Simulation summary

protactinium pentachloride (C2/m), spin polarisation off / r2SCAN meta-GGA / ρ_calc 3.42 g/cm3 / E_coh 4.25 eV per atom [observed: PaCl5 (monoclinic, C2/c): density 3.74 g/cm³]
CoVO4 (Fmm2) / r2SCAN meta-GGA / E_f -1.80 eV per atom
NiAgAl (I4mm) / DFT (PBE) / D(E) averaged from about 0.2 eV below to about 0.2 eV above E_F 0.388 states/eV per atom / average v_F 7.269 10⁵ m/s
Cs2HgZrF6 (Fm-3m) / r2SCAN meta-GGA / net magnetization 0.00 μB per atom
lithium gallium oxide (I4_1/amd) / DFT (PBE) / E_f -1.92 eV per atom
AuScGe2Se4 (I4/mmm) / r2SCAN+rVV10 / mean atomic volume 21.7 Å³/atom
ordered W0.5Mo0.5SeS (P-6m2) / r2SCAN+D4 / ρ_calc 7.14 g/cm3 / energy relative to the most stable decomposition products 13 meV atom⁻¹
SrMnO2 (Cmcm), double counting: following, kelvin: 600 / PBEsol+DMFT at 600 K / magnetic-ion contribution to the states at the poorer edge of the DMFT gap (0 if there is no gap or a wide band sets it) 0.0 %